Calculated properties

Q: What does r²SCAN give for Ta₈Nb₂MoW in No. 139?
A: The unit cell volume is 423.4 Å³ and the number of atoms in the cell is 24.

Q: What does r²SCAN give for InGa₄P₄Sb in No. 8?
A: The unit cell volume is 456.7 Å³, the number of formula units Z is 2 and the volume per atom is 22.84 Å³.

Q: What does r²SCAN give for hexagonal-diamond Ge?
A: The unit cell volume is 91.43 Å³ and the number of atoms in the cell is 4.

Q: What does r²SCAN give for Sr2ScIn3O8 in Cm?
A: The unit cell volume (Z = 2) is 370.0 Å³ and the volume per atom is 13.21 Å³.